Compound; Symmetry; Method; Remark; Result
Ca₃Mn₆NiAs₆; P1; r2SCAN+rVV10; -; "unit cell volume 318.2 Å³; number of formula units Z 1"
Sn2Ge6S4Te3Se; Cm; PBEsol; -; "conventional cell volume 741.7 Å³; number of formula units Z 2"
Sr₂CuPtO₆; P2₁/c; r2SCAN+U; -; "unit-cell volume 246.6 Å³; number of formula units Z 2; volume per atom 12.33 Å³"
Ba₂Sn; I4/mmm; HSE06; doubtful: it relaxed to a cell whose proportions differ from the given one's by over 8%; "unit cell volume (Z = 2) 291.5 Å³; volume per atom 48.58 Å³"
Pd₂In₃Bi; Fmm2; r2SCAN; -; "unit-cell volume 511.3 Å³; number of formula units Z 4"
MgAgInSn; P3m1; HSE06; -; "volume of the conventional unit cell 98.57 Å³; number of atoms in the cell 4"
Ba₂Zn₂Sb₂O; P6₃/mmc; r2SCAN; -; "unit cell volume (14 atoms) 371.4 Å³; volume per atom 26.53 Å³"
Y₃ScRu₄; P4/mmm; r2SCAN; -; unit cell volume (8 atoms) 149.4 Å³
PdZn₄; I4/m; r2SCAN; -; conventional cell volume (10 atoms) 138.9 Å³
NiMn₂Cr₂Se₆; R3̄; r2SCAN; -; "volume of the conventional unit cell (hexagonal axes) 648.1 Å³; number of atoms in the cell 33; volume per atom 19.64 Å³"
LiZnNbO4; P4122; PBEsol; -; volume of the unit cell (Z = 4) 306.9 Å³
PtZnOSe; R3m; PBEsol; -; "volume of the unit cell (hexagonal axes) 177.5 Å³; number of formula units Z 3"
BaZnPF; P4/nmm; r2SCAN+rVV10; -; "conventional cell volume 160.2 Å³; number of formula units Z 2"
Y₃PdAg₂; P3̄m1; OFR2; -; "cell volume V (6 atoms) 133.9 Å³; volume per atom 22.32 Å³"
SrTiO₃ (strontium titanate); P4mm; PBEsol; -; conventional cell volume (Z = 1) 59.20 Å³
AgS₂; Cc; r2SCAN; -; "unit cell volume 520.3 Å³; number of atoms in the cell 24"
SrHg₂Tl; P4/mmm; r2SCAN; -; cell volume (4 atoms) 114.4 Å³
V3Mo3Si2; R32; HSE06; -; "cell volume (hexagonal axes) 322.1 Å³; number of atoms in the cell 24"
KNbF₆ (potassium hexafluoroniobate); Fm3̄m; r2SCAN; -; cell volume V (Z = 4) 753.3 Å³
CdAl4As2P2S; Pm; PBEsol; -; "cell volume V 442.8 Å³; number of atoms in the cell 20"
BaCo₂(AsO₄)₂ (BCAO); R3̄; r2SCAN+U; -; unit cell volume (hexagonal axes, 39 atoms) 512.1 Å³
ordered Zr₀.₈₇₅Ti₀.₁₂₅V₂O₇; R3̄; PBE0; -; "conventional cell volume (hexagonal axes, 240 atoms) 4145 Å³; volume per atom 17.27 Å³"
CdZn5Se3Te3; P3m1; Stillinger-Weber (force field); -; "volume of the conventional unit cell 315.3 Å³; number of formula units Z 1"
Li₂CuF₄; P2/c; r2SCAN; -; cell volume (14 atoms) 142.2 Å³
Sc₆Ru₄CuAu; I4/mmm; MACE-MPA-0 (machine-learned potential); -; unit-cell volume (24 atoms) 414.1 Å³
Ga₃N₂P; P3m1; PBE; -; "unit cell volume 178.1 Å³; number of atoms in the cell 12"
ReF₆ (rhenium hexafluoride); R3̄m; r2SCAN+rVV10; -; "unit cell volume (hexagonal axes) 370.9 Å³; number of atoms in the cell 21; volume per atom 17.66 Å³"
CaAgZn2Al; Imm2; LDA; -; "conventional cell volume 184.1 Å³; number of atoms in the cell 10"
CuGa₂AsS₂; I4̄m2; PET-MAD-S 1.6 (machine-learned potential); -; volume of the conventional unit cell (Z = 2) 241.2 Å³
MgCuAs; P4/nmm; r2SCAN+rVV10; -; conventional cell volume (6 atoms) 97.32 Å³
NaTlNbCl6; P-31c; r2SCAN+rVV10; -; volume of the conventional unit cell (18 atoms) 521.6 Å³
TaP; I41md; PBE; -; volume of the conventional unit cell (8 atoms) 127.1 Å³